DFT results

crystal, symmetry, case, method, remark, result
orthorhombic AgCNS, -, "tin-for-silver substitution, 1/8 substitution", HSE06, doubtful: it includes the strain energy of another functional's geometry, energy of substitution 1.68 eV
La2Ag3Zn4In, P-4m2, -, r2SCAN, -, density of states at the Fermi level 0.73 per eV per atom
Pb4(BO3)2(SO4), P21/c, -, PBE0, -, ΔEf -1.70 eV per atom
tetragonal AgRh₂Y₅, I4/mcm, -, r2SCAN, -, CIE L* 78; color coordinate a* 1; CIELAB b* 4; C* 4
orthorhombic Au₂Cl₃, Fdd2, -, r2SCAN+rVV10, -, minimum gold–chlorine bond distance d_min 2.33 angstrom
ThIr₅(0001) (P6/mmm) deposited on Ti₃O(0001) (P-31c), -, -, r2SCAN+rVV10, -, work of separation 7.06 J m⁻²; shortest film–substrate distance 2.59 angstrom; ΔΦ (ThIr₅ relative to Ti₃O) 0.65 eV
melt-quenched amorphous 42.7La₂O₃–16.2Nb₂O₅–29.1SiO₂–12Bi₂O₃ (mol%), -, -, r2SCAN+rVV10, a learned potential made the glass, density 5.85 g/cm3
tetragonal GaNi₆Co (001) surface, P4/mmm, -, r2SCAN, -, surface energy per unit area 2.09 J m⁻²
HgZnTe2, Pmn21, -, r2SCAN+rVV10, -, "a-axis hole effective mass 0.17 m_0; hole effective mass along the c axis 0.64 m_0; b-axis hole mass mh,b 5.1 m_0"
Mg3RhAu2Ga3, P-62m, -, r2SCAN, -, free-carrier plasma energy without interband screening 5.13 eV; smallest eigenvalue of the unscreened plasma frequency tensor 4.39 eV; energy of the lowest-lying plasmon 13.38 eV; −Re(ε)/Im(ε) at a wavelength of 633 nm 0.80; total solar absorptance of an opaque surface 33 %; T_vis of a 10 nm film 30 %
monoclinic Ta₂Se₅, P2₁/m, -, r2SCAN+rVV10, -, ΔEf -0.80 eV per atom
tetragonal Ir₅Ti₄Zr, P4/mmm, -, r2SCAN, -, ρ × λ (worst axis) 12.8 ×10⁻¹⁶ Ω m²
MgCoMn3O8, R-3m, -, r2SCAN+U, -, E_hull 51 meV/atom; density 4.38 g/cm3
trigonal ZnHgSeTe, P3m1, -, r2SCAN, -, a 4.329 angstrom; lattice parameter c 14.35 angstrom; density 6.739 g/cm3; mean NN distance 2.634 angstrom
Pd4AgZn5, P4/mmm, -, r2SCAN, -, average net Bader charge per Pd atom -0.48 e; average net Bader charge per Ag atom -0.25 e; average net Bader charge per Zn atom 0.43 e
orthorhombic Zn₂Na₃O₄, Pnnm, -, the RPA on the volume (on r2SCAN's orbitals), -, V_RPA 12.64 A^3/atom